DFT results

Within PBE, the Mn-Fe-Ni compound MnFeNi2 (space group No. 123) is found to have a net moment per formula unit of 6.11 μB.
Within LDA, the tin rhenium selenide SnReSe4 (space group No. 10) is found to have a net moment per formula unit of 0.33 μB.
FeRh4ZnGa2 (space group P4/mmm) was studied in r²SCAN, where its net moment per formula unit equals 4.55 μB.
cubic MnZrF6 (space group No. 225) was studied in r2SCAN+rVV10 (remark: other calculations of this phase find no net moment), where its net moment per formula unit equals 5.00 μB.
the barium platinum oxide Ba4Pt3O9 (space group No. 1) was studied in HSE06, where its net moment per formula unit equals 0.00 μB.
Within LDA, the molybdenum aluminum selenide Mo4AlSe8 (space group No. 216) is found to have a net moment per formula unit of 0.02 μB.
the barium rhodium boride BaRh3B2 (space group No. 191) was studied in PBE, where its net moment per formula unit equals 0.00 μB.
Si4HBr (space group No. 10) was studied in optB86b-vdW, where its net moment per formula unit equals 0.00 μB.
Within r²SCAN, the sodium thulium selenide NaTmSe2 (space group No. 166) (remark: another spin order may be lower) is found to have a net moment per formula unit of 1.98 μB.
Na4TeO5 (space group P-1) was studied in r²SCAN, where its net moment per formula unit equals 0.00 μB.
Within PBE, Mg2MnGaAl2 (space group C2/m) is found to have a net moment per formula unit of 0.00 μB.
TaNbNF7 (space group No. 46) was studied in r2SCAN+rVV10, where its net moment per formula unit equals 0.00 μB.